Simulation summary

formula, symmetry, case, theory, remark, result
NaMo2O13P3, "P-1, triclinic", -, r²SCAN+U shifted to the HSE06 gap, -, "direct optical absorption onset E_onset at 1 μm⁻¹ 3.36 eV; theoretical absorption onset energy minus bandgap 0.11 eV; direct optical absorption onset E_onset at 10 μm⁻¹ 4.84 eV; coefficient of direct absorption for 589 nm light 0.00 per μm; ideal solar cell efficiency η (thickness L = 0.5 μm, direct absorption) 1.1 %"
AgGaS2, Pna21, Ag on Ga's site, r²SCAN with HSE06 band edges, -, unpaired electron count at charge 0 2; unpaired electron count at charge -1 1; unpaired electron count at charge -2 0.00
Sn3MgCa2Te6, "C2/m, monoclinic", -, r²SCAN+rVV10, -, effective electron mass in the c direction 0.27 mₑ; electron effective mass along b 0.46 mₑ; m_e* (⊥ bc) 2.1 mₑ
ordered LiAl0.5Ga0.5S1.5Se0.5, "P1, triclinic", -, r²SCAN, -, mean Al–neighbor distance (4 nearest neighbors) 2.293 Å
Cd2Lu, "P6/mmm, hexagonal", -, HSE, -, electronic density of states near the Fermi level (within about 0.2 eV) 0.496 states/eV per atom; mean magnitude of the group velocity on the Fermi surface 7.663 10⁵ m/s
Sn2CoMg2, "P21/m, monoclinic", -, r²SCAN, -, elastic modulus c44 42.2 GPa; elastic modulus c55 13.4 GPa; elastic modulus c66 20.5 GPa; elastic modulus c15 6.3 GPa; elastic modulus c25 3.4 GPa; elastic modulus c35 -2.1 GPa
CuSr2, "Pnma, orthorhombic", -, r²SCAN+rVV10, -, E_coh per atom 2.69 eV/atom; density ρ 3.49 g/cm3
Zr3Sc2N4, "P-3m1, trigonal", -, SevenNet-0 (machine-learned potential), -, G_H 67.41 GPa; Hill-averaged Young's modulus 178.6 GPa; single-crystal elastic constant C11 277.3 GPa; single-crystal elastic constant C12 117.1 GPa; single-crystal elastic constant C13 120.0 GPa; single-crystal elastic constant C33 261.2 GPa
InGaAs2(001)/RhSi interface, -, -, r²SCAN with HSE06 band edges, this method failed a lab check: a barrier's change between two contacts on one III–V crystal; this method failed a lab check: a barrier's change between two nitrides or other such compounds on Si or Ge, electron barrier height -0.12 eV; hole barrier height 0.64 eV
CdAgK2Br5, "Cmc21, orthorhombic", -, r²SCAN + SOC, -, SOC-induced valence-band spin splitting 2 meV; spin-splitting energy ΔE (CB) 0.00 meV
TiAs2O6H2, "P-3, trigonal", -, G0W0+BSE, -, ground-state direct-exciton binding energy 1.174 eV; optical gap (lowest bright exciton) 4.145 eV; refractive index at 589 nm including excitonic effects 2.127
PtZr6P2, "P-62m, hexagonal", -, r²SCAN, -, N(E_F) including spin-orbit coupling 0.64 per eV per atom; cohesion energy calculated with SO coupling 6.07 eV/atom
K3Na2TlF6, C2/m, -, r²SCAN, -, b-axis hole effective mass 1.3 mₑ; hole effective mass along the c axis 15 mₑ
NbMn2S6, "C2/m, monoclinic", -, r²SCAN+rVV10, -, density ρ 3.88 g/cm3; E_coh per atom 4.45 eV/atom; total density of states (TDOS) at E_F 0.328 per eV per atom
Pb2CO3F2, "Pbcn, orthorhombic", -, r²SCAN, -, V_zz(Pb) -8.40 ×10²¹ V/m²; asymmetry parameter of the electric field gradient at Pb 0.90; V_zz(C) 2.89 ×10²¹ V/m²; asymmetry parameter of the electric field gradient at C 0.09; V_zz(F) 2.23 ×10²¹ V/m²; asymmetry parameter of the electric field gradient at F 0.72
KCuCrF6, P21/c, -, r²SCAN+U, -, elastic modulus c44 28.7 GPa; elastic modulus c55 12.6 GPa; elastic modulus c66 17.8 GPa; elastic modulus c15 3.1 GPa; elastic modulus c25 4.1 GPa; elastic modulus c35 6.0 GPa
CdIn2F4, "I4/mmm, tetragonal", -, LDA, -, volume 16 Å3/atom
MoSnCu6Se4S4, "Imm2, orthorhombic", -, HSE, -, theoretical lowest direct bandgap 1.390 eV; directional harmonic mean hole mass ⟨1/m_h*⟩⁻¹ 0.473 mₑ
PdRb2F6, "Fm-3m, cubic", point defect F_{i}, r²SCAN with HSE06 band edges, -, (0/1-) thermodynamic transition level above the valence band edge 2.89 eV; (0/1-) thermodynamic transition level below the conduction band edge 1.72 eV
Y3IrPdAl2Sn2, Amm2, -, r²SCAN, -, V_zz(Al) -3.10 ×10²¹ V/m²; asymmetry parameter of the electric field gradient at Al 0.40
TaP, I41md, "(101) surface, ending in P over Ta", r²SCAN, -, averaged surface energy E_surf 2.78 J/m^2; mean direction-averaged surface stress (tensile positive) 2.0 N/m
Ag2MgSnSe4, I-4, Sn vacancy, r²SCAN+rVV10 with HSE06 band edges, further charges may be stable, unpaired electron count at charge +2 0.00; unpaired electron count at charge +1 1; unpaired electron count at charge -1 1
RhUGe2, "Immm, orthorhombic", -, r²SCAN, -, D(E_F) 0.65 per eV per atom
ordered Mg0.75Zn0.25O, "Cmmm, orthorhombic", "(241) surface plane, Mg3ZnO4 termination above Mg3ZnO4, from the bulk band edges", HSE, -, conduction band minimum below the vacuum level 1.1 eV
NaK5F6, "C2/m, monoclinic", -, r²SCAN shifted to the HSE06 gap, -, RI (long-wavelength limit) 1.39; electronic part of the relative permittivity (ε_el) 1.93; RI at 589 nm 1.39; long-wavelength birefringence 0.000; optical birefringence at 589 nm 0.000; reciprocal dispersive power 100
SiSeS, "P21, monoclinic", -, rVV10, -, volume 25 Å3/atom
CoSm2BaO5, "Immm, orthorhombic", "u: 10.3, double counting: following, bands: pbesol, kelvin: 600", PBEsol+DMFT at 600 K with U = 10.3 eV, 4f levels left out, "proportion of states on the magnetic ions at the poorer edge of the DMFT band gap, defined as 0 if the gap is absent or set by a broad band 0.00 %"
ditin trioxide, "R-3, rhombohedral", -, r²SCAN+rVV10, -, hull distance 85 meV per atom; E_coh per atom 4.77 eV/atom; density ρ 5.64 g/cm3; SOC-corrected formation energy -1.664 eV/atom
Ti6InSn, P-6m2, -, MACE-MPA-0 (machine-learned potential), without LO-TO splitting, highest phonon wavenumber at q = 0 (without LO–TO splitting) 198 cm-1
Zn4OF6, P42/nmc, -, r²SCAN, -, O quadrupolar coupling constant C_Q (absolute value) 0.669 MHz; highest NQR transition frequency for O 0.201 MHz
ZnNiY2, "P21/m, monoclinic", -, r²SCAN, -, electronic density of states near the Fermi level (within about 0.2 eV) 0.833 states/eV per atom
PbBaNa2Cl6, "R3, rhombohedral", -, r²SCAN+rVV10 shifted to the HSE06 gap, -, RI (long-wavelength limit) 1.77; electronic part of the relative permittivity (ε_el) 3.12; RI at 589 nm 1.80; long-wavelength birefringence 0.026; optical birefringence at 589 nm 0.028; reciprocal dispersive power 30